Within DFT (r2SCAN), BaK4O12Pu3 (Im-3m) is found to have a sizes of spin moments (with spin-orbit coupling, Pu) of 1.75 μB and a net spin moment (with spin-orbit coupling) of 5.64 μB per formula unit.
ZrFe2Pd8 (C2/m) was studied in DFT (r2SCAN), where its magnetisation equals 0.53 T and its spin polarisation at Fermi level equals -21 %.
K2Pb2Se6U (C2/m) was studied in r2SCAN+rVV10, where its distance to the next valence band equals 0.33 eV.
the a-Al0.6Zr0.4O1.7/1L-MoSe2 heterojunction was studied in dielectric-dependent PBE0 (remark: a learned potential made the glass; this method failed its lab check), where its theoretical insulator gap equals 6.637 eV.
Within MACE-MPA-0 (machine-learned potential), Zr5Ge (P-62m) is found to have a shear modulus (Hill average) of 19.26 GPa, a Young's modulus (Hill average) of 54.50 GPa, an elastic constant C11 of 121.5 GPa, an elastic constant C12 of 111.5 GPa, an elastic constant C13 of 80.47 GPa and an elastic constant C33 of 176.1 GPa.
AgAs2Ga3Se2 (P-4m2) was studied in HSE06 + SOC, where its undoped conductivity over relaxation time (a, 600 K) equals 0.00070 ×10¹⁸ per Ω m s, its undoped conductivity over relaxation time (a, 900 K) equals 0.025 ×10¹⁸ per Ω m s, its undoped conductivity over relaxation time (c, 600 K) equals 0.00050 ×10¹⁸ per Ω m s and its undoped conductivity over relaxation time (c, 900 K) equals 0.017 ×10¹⁸ per Ω m s.
Al4As2PSb (I-42m) was studied in GFN1-xTB (tight binding), where its elastic constant C44 equals 40.84 GPa, its Poisson's ratio (Hill average) equals 0.320, its Vickers hardness (empirical estimate) equals 4.355 GPa, its longitudinal speed of sound in a polycrystal equals 5.332 km/s, its transverse speed of sound in a polycrystal equals 2.746 km/s and its elastic Debye temperature equals 325.4 K.
the tetragonal HfH2(112)/trigonal AlPO4(0001) interface was studied in r2SCAN+rVV10, where its shortest distance across equals 2.02 Å and its interface dipole equals -2.57 eV.
Within HSE06 + SOC, free carriers (electrons) in Ag2F6Se (C2/m) is found to have a Seebeck coefficient at 900 K (doping 1e+18 per cm³) of -767 μV/K, a Seebeck coefficient at 900 K (doping 1e+19 per cm³) of -569 μV/K, a Seebeck coefficient at 900 K (doping 1e+20 per cm³) of -373 μV/K and a Seebeck coefficient at 900 K (doping 1e+21 per cm³) of -188 μV/K.
Interstitial Ta in CaTa2O(P4O13)(P2O7) (C2/m) was studied in hybrid DFT (HSE06) (remark: further charges may be stable), where its transition level above valence band (+2/+1) equals 4.38 eV and its transition level below conduction band (+2/+1) equals 0.44 eV.
Within DFT (r2SCAN), Au5GaSc6 (Cmmm) is found to have an absorption of a small sphere in water (400 to 700 nm) of 22 μm²/μm³ and an absorption of a small sphere in water (700 to 1350 nm) of 9.1 μm²/μm³.
Within DFT (r2SCAN), Al4Pt3Rh (R3) is found to have a unscreened plasma energy of free electrons of 4.33 eV, a least unscreened plasma energy over polarisations of 4.20 eV, a lowest plasmon of 21.22 eV, a sunlight absorbed by an opaque piece of 48 %, a daylight through a 10 nm film of 30 % and a width of hyperbolic range of 0.00 eV.
Within r2SCAN+U, CdF6NiRh (P-31c) is found to have an electrons per atom (filled shells, F 2p) of 5.7 and a band centre from the valence band top (filled shells, F 2p) of -5.57 eV.
Pd5Sc2Zr (Pbam) was studied in DFT (r2SCAN), where its colour CIELAB (L*) equals 75, its colour CIELAB (a*) equals 0.00, its colour CIELAB (b*) equals 3 and its colour CIELAB (C*) equals 3.
Within hybrid DFT (HSE06), CdAu2Ag6Zn3 (C2/m) is found to have a theoretical band gap of 0.00 eV.
Mn3NiPt4 (Cmmm) was studied in DFT (r2SCAN), where its log moment slope with log volume equals 0.53 and its hydrostatic bulk modulus equals 189 GPa.